DFT-r2SCAN run on orthorhombic ZrCoSi (space group Pnma), -1.5% isotropic strain within the (100) plane finished: longest distance from Co to its first shell of neighbours = 2.460 Å, strain normal to the (100) plane = 1.061 %